DFT results

1. PtAlO<sub>2</sub> (P6<sub>3</sub>/mmc): r²SCAN energy above hull 0.0 meV/atom, cohesive energy 5.94 eV/atom, states at Fermi level 0.12 per eV per atom, unenhanced Sommerfeld coefficient 1.16 mJ/(mol K²), density 10.17 g/cm³, formation energy with spin-orbit coupling -2.195 eV/atom
2. La<sub>4</sub>CoAu (C2/c): r²SCAN energy above hull 75 meV/atom, cohesive energy 4.25 eV/atom, states at Fermi level 0.98 per eV per atom, unenhanced Sommerfeld coefficient 13.86 mJ/(mol K²), density 7.23 g/cm³, formation energy with spin-orbit coupling -0.284 eV/atom
3. RuRhZnGe (F-43m): r²SCAN energy above hull 16 meV/atom, cohesive energy 4.66 eV/atom, states at Fermi level 0.28 per eV per atom, unenhanced Sommerfeld coefficient 2.68 mJ/(mol K²), density 10.66 g/cm³
4. ThCoGeN (P4/nmm): r²SCAN energy above hull 0.0 meV/atom, cohesive energy 5.86 eV/atom, states at Fermi level 0.29 per eV per atom, unenhanced Sommerfeld coefficient 2.68 mJ/(mol K²), density 9.01 g/cm³, formation energy with spin-orbit coupling -1.028 eV/atom
5. Sc<sub>4</sub>V<sub>2</sub>In<sub>3</sub>N<sub>3</sub> (C2/c): r²SCAN energy above hull 72 meV/atom, cohesive energy 5.07 eV/atom, states at Fermi level 0.35 per eV per atom, unenhanced Sommerfeld coefficient 10.0 mJ/(mol K²), density 5.85 g/cm³
6. Ti<sub>2</sub>VNi<sub>2</sub>Al<sub>5</sub> (P4/mbm): r²SCAN energy above hull 91 meV/atom, cohesive energy 4.59 eV/atom, states at Fermi level 0.60 per eV per atom, unenhanced Sommerfeld coefficient 14.2 mJ/(mol K²), density 4.59 g/cm³
7. Ni<sub>5</sub>Rh<sub>6</sub>Zn (Immm): r²SCAN energy above hull 62 meV/atom, cohesive energy 4.79 eV/atom, states at Fermi level 0.98 per eV per atom, unenhanced Sommerfeld coefficient 27.8 mJ/(mol K²), density 10.69 g/cm³
8. Ba<sub>2</sub>MgNbO<sub>6</sub> (Fm-3m): r²SCAN energy above hull 81 meV/atom, cohesive energy 5.87 eV/atom, states at Fermi level 0.46 per eV per atom, unenhanced Sommerfeld coefficient 10.7 mJ/(mol K²), density 5.88 g/cm³
9. LiAcIr<sub>2</sub>Ga<sub>2</sub> (P-3m1): r²SCAN energy above hull 0.0 meV/atom, cohesive energy 4.86 eV/atom, states at Fermi level 0.33 per eV per atom, unenhanced Sommerfeld coefficient 4.68 mJ/(mol K²), density 10.96 g/cm³, formation energy with spin-orbit coupling -0.671 eV/atom
10. Mg<sub>5</sub>Ag<sub>2</sub>Ga (Pbam): r²SCAN energy above hull 29 meV/atom, cohesive energy 2.28 eV/atom, states at Fermi level 0.28 per eV per atom, unenhanced Sommerfeld coefficient 5.20 mJ/(mol K²), density 4.42 g/cm³
11. Mg14CoGa (Amm2): r²SCAN energy above hull 83 meV/atom, cohesive energy 1.93 eV/atom, states at Fermi level 0.36 per eV per atom, unenhanced Sommerfeld coefficient 13.6 mJ/(mol K²), density 2.32 g/cm³
12. CaMg<sub>2</sub>Ni<sub>2</sub> (I4/mmm): r²SCAN energy above hull 109 meV/atom, cohesive energy 3.00 eV/atom, states at Fermi level 0.46 per eV per atom, unenhanced Sommerfeld coefficient 5.40 mJ/(mol K²), density 3.62 g/cm³